trigonal TiNbCl (P-3m1) by vdW-DF-cx -> calculated density 5.33 g/cm³, density of states at the Fermi level 0.58 per eV per atom
trigonal BaOs2O6 (P-31m), no spin by r2SCAN -> calculated density 7.49 g/cm³, cohesive energy Ec 5.52 eV atom⁻¹, density of states at the Fermi level 0.366 per eV per atom